Simulation summary

LuMn2Sn2 (I4/mmm); MS-PBEl (remark: not the ground state); magnetic moment 4.92 μB per formula unit
rhombohedral Y6SbO12 (No. 148); r2SCAN; total magnetic moment 1.00 μB/formula unit
Fe5Al2Si (I4/mmm); r2SCAN; total magnetic moment 0.00 μB/formula unit
tetragonal intermetallic ZrCu2Al5 (No. 139); r2SCAN; magnetic moment 0.00 μB/formula unit
Ba3Nb4O12 (Im-3m); r2SCAN; magnetic moment 0.00 μB per formula unit
orthorhombic yttrium tin silicide (Y15SnSi16) (No. 35); r2SCAN; magnetic moment per formula unit 0.00 μB
trigonal silver yttrium telluride (AgYTe2) (No. 156); HSE06; total spin moment 0.00 μB/formula unit
trigonal Y12O12(CN2)4TeSe (No. 164); r2SCAN; total magnetic moment 0.00 μB per formula unit
tetragonal intermetallic Mn2VAl3 (No. 123); HSE06 (remark: another spin order may be lower); net moment 7.85 μB/formula unit
monoclinic Bi2S3 (bismuth sulfide) (No. 11); r²SCAN+D4; net magnetic moment 0.00 μB/formula unit
trigonal LiMn3S4F2 (No. 164); LDA; magnetic moment per formula unit 11.86 μB
orthorhombic BaIn2Te2Se2 (No. 66); r²SCAN+rVV10; magnetic moment per formula unit 0.00 μB
orthorhombic barium strontium copper silicide (BaSrCuSi) (No. 38); r2SCAN; net magnetic moment per formula unit 0.00 μB
trigonal sodium silicide (NaSi2) (No. 164); r2SCAN; magnetic moment per formula unit 0.00 μB
monoclinic Li8Zn4Al2VSbS16 (No. 3); r²SCAN+rVV10; total spin moment 0.00 μB per formula unit
tetragonal intermetallic Mn4CoPtNi4 (No. 83); LDA (remark: not the ground state); net moment 10.18 μB/formula unit
monoclinic AgGeVO5 (No. 15); PBE+U; magnetic moment 0.00 μB/formula unit
Sr2GaBr (Cmcm); r²SCAN+rVV10; net magnetic moment 0.30 μB per formula unit
trigonal zinc vanadium oxide (Zn13VO14) (No. 143); r2SCAN (remark: the magnetic order is undecided); magnetic moment 2.05 μB/formula unit
tetragonal sodium manganese fluoride (NaMn2F6) (No. 102); r²SCAN+U; total spin moment 0.00 μB per formula unit
NbSi (Cmcm); r2SCAN; net moment per formula unit 0.00 μB
SrIrGe3 (I4mm); PBEsol; total magnetic moment 0.00 μB/formula unit
tetragonal ZrO2 (zirconia) (No. 129); PBE; total spin moment per formula unit 0.00 μB
MgIn2Ga (R3m); r2SCAN; magnetic moment 0.00 μB/formula unit